First-principles data

C₇H₁₀ClN₃O₃S in #2
functional: r2SCAN+rVV10
average electron effective mass: 13.00 m_e

Cs2PaUSe4 in P2/m
functional: r2SCAN+rVV10
largest sphere-integrated spin magnetic moment: 2.65 μ_B

α-Bi₂O₂(SeO₃)
functional: r2SCAN and r2SCAN+rVV10
electronic dielectric constant: 4.79
optical refractive index: 2.19
birefringence δ: 0.123
below-gap reflectance: 0.139
αel: 16.8 Å³ per formula unit
largest ωLO among the polar modes: 820 cm^-1

K₃PmTb₂Se₆ in #12
functional: HSE06
remark: 4f levels left out
theoretical lowest direct bandgap: 3.16 eV